| Crystal | Symmetry | System | Method | Remark | Result | expt. |
|---|---|---|---|---|---|---|
| CeCrB4 | Cmmm | - | DFT (r2SCAN) | - | ρ_calc 6.35 g cm⁻³; decomposition energy (negative if stable) -14 meV per atom; crystal binding energy relative to isolated atoms 5.96 eV atom⁻¹; Fermi-level density of states 0.62 per eV per atom | - |
| strontium disilicide (SrSi2) | R-3m | (11-20)-oriented surface, d_slab = 5.8 Å | PW91 | doubtful | density of electronic states g(E) within roughly 0.2 eV on either side of the Fermi level 0.074 states/eV per atom | - |
| zinc-blende indium antimonide | - | Sn_Sb, sublattice concentration 1/16 | SCAN | - | calculated energy separation between the highest filled and lowest empty states 0.000 eV | - |
| Sr3IrN | Pnma | - | DFT (r2SCAN) | - | ρ_calc 6.22 g cm⁻³; crystal binding energy relative to isolated atoms 3.81 eV atom⁻¹; Fermi-level density of states 0.035 per eV per atom | - |
| AlB5N6 | Cm | two-dimensional crystal, 1L | rev-vdW-DF2 | - | energy of cleavage 0.49 J/m² | - |
| Pr2CuTl | Fm-3m | - | DFT (r2SCAN) | 4f moments left out | largest atom-resolved magnetic moment 0.12 μ_B; magnetization 0.05 T; magnitude of the spin polarisation of the Fermi-level density of states 37 %; E(lowest non-FM order) − E(FM) 7 meV per magnetic atom | - |
| CaGaSnH | P3m1 | - | PET-OMAD-S (machine-learned potential) | - | bulk modulus B 45 GPa | - |
| diniobium carbide (Nb2C) | P-3m1 | - | DFT-PBEsol | - | 300 K lattice-scattering resistivity in the basal plane 35.35 micro-ohm cm; ρ_ph(300 K) along c 33.54 micro-ohm cm; electron-phonon coupling constant λ 0.397; average distance an electron travels between collisions at 300 K 7.177 nm | Nb2C (hcp, P63/mmc): resistivity = 65 μΩ cm (298 K) |
| Pd5Sn3 | Pbam | - | DFT-PBE | - | E_f -0.47 eV atom⁻¹ | - |
| LiGeS | P-3m1 | - | hybrid DFT (HSE06) | - | E_f -0.82 eV atom⁻¹ | - |
| rock-salt RbBr | Fm-3m | - | DD-r2SCANH with spin-orbit coupling | - | calculated energy gap 7.38 eV | band gap = 7.7 eV (single crystal) |
| LaBeO(BO3) | P21/c | - | hybrid DFT (HSE06) | - | calculated energy gap 6.71 eV | - |